First-principles data

At the r2SCAN level, orthorhombic perovskite ScAlO3 shows a square root of the per-axis mean-square displacement (MSD) of Sc at 298 K of 0.062 Å, a square root of the per-axis mean-square displacement (MSD) of Al at 298 K of 0.055 Å and a square root of the per-axis mean-square displacement (MSD) of O at 298 K of 0.064 Å.

According to r2SCAN+U, Fe3O4 (space group Imma) has a heat of formation of -1.6 eV/atom. Experimentally, Fe3O4 (Fd-3m) has a formation enthalpy of -1118.4 kJ/mol.

According to PBEsol+DMFT, LiMnAu4Zn2 (space group P4/mmm) (on the lattice of MnFeAu4Zn2) has a highest long-lived on-site d-electron moment in the paramagnetic (PM) phase of 3.750 μ_B and a largest instantaneous d-electron local moment of 3.844 μ_B.

According to r2SCAN+rVV10, SrPtSb2 (space group Cmcm) has a bulk modulus K of 71 GPa.

At the r2SCAN level, CrTiVS4 (space group Cm) shows a Cr 3d electron count per atom (filled states) of 4.8, a centre of gravity of the occupied Cr 3d states with respect to the top of the valence band of -3.20 eV, a Ti 3d electron count per atom (filled states) of 2.7, a centre of gravity of the occupied Ti 3d states with respect to the top of the valence band of -3.09 eV, a V 3d electron count per atom (filled states) of 3.8 and a centre of gravity of the occupied V 3d states with respect to the top of the valence band of -1.94 eV.

According to r2SCAN, Mn2RuAl (space group F-43m) has an optical absorption per unit volume of a small spherical particle in water between 400 and 700 nm of 12 μm²/μm³ and an optical absorption per unit volume of a small spherical particle in water between 700 and 1350 nm of 4.6 μm²/μm³.

According to r2SCAN, LaIrCN (space group P4/nmm) has a La 5d contribution to N(EF) in states per eV per La atom of 0.39, a La 4f contribution to N(EF) in states per eV per La atom of 0.097, an Ir 5d contribution to N(EF) in states per eV per Ir atom of 0.30, a C 2p contribution to N(EF) in states per eV per C atom of 0.10 and a N 2p contribution to N(EF) in states per eV per N atom of 0.070.

According to r2SCAN, Y3CNS (11-20) (space group P3m1) has a surface energy σ of 1.7 J m⁻².

According to LDA, neutral antisite zinc on the gallium sublattice (site 2 of 3) in Ca2Zn3Ga4Al (space group P-4m2) (40-atom cell, from the pure elements) (remark: doubtful: it includes the strain energy of another functional's geometry) has a defect formation energy of 0.2 eV.

At the HSE06 level, a neutral ruthenium vacancy defect (site 5 of 5) in Ru5Rh (space group C2/m) (36-atom cell) shows a density of states within about 0.4 eV of the Fermi energy of 0.738 states/eV per atom.

At the HSE06 level, scandium substituting for magnesium complexed with boron substituting for magnesium in rock-salt MgO shows a magnetic moment (q = +2) of 0 μ_B, a magnetic moment (q = +1) of 1 μ_B, a magnetic moment (q = 0) of 0 μ_B and a magnetic moment (q = -1) of 1 μ_B.

At the r2SCAN level, PuRh2Si2 (space group I4/mmm) shows a largest magnetic moment from the spin density integrated over an atomic sphere of 4.89 μ_B.

At the r2SCAN level, Pr2Ti2O7 (space group Fd-3m) shows a heat of formation of -3.5 eV/atom.

According to r2SCAN+rVV10, Y4GeTe2S (space group P2/m) has an Y 4d contribution to N(EF) in states per eV per Y atom of 0.57, a Ge 4s contribution to N(EF) in states per eV per Ge atom of 0.004, a Ge 4p contribution to N(EF) in states per eV per Ge atom of 0.10, a Te 5s contribution to N(EF) in states per eV per Te atom of 0.004, a Te 5p contribution to N(EF) in states per eV per Te atom of 0.080 and a S 3p contribution to N(EF) in states per eV per S atom of 0.044.

At the GAM level, Zn3S2Te (space group P63mc) (remark: doubtful: it includes the strain energy of another functional's geometry) shows a heat of formation of -0.5 eV/atom.

At the r2SCAN level, DyCrB4 (space group Pbam) (remark: metallic, and in good metals electrons carry most of the heat) shows a bulk-to-shear modulus ratio of 0.97, a longitudinal wave velocity of 8.22 km/s, a transverse sound velocity of 5.42 km/s, a vm of 5.94 km/s, a Debye temp. of 826 K and a minimum lattice thermal conductivity of 2.3 W/m·K.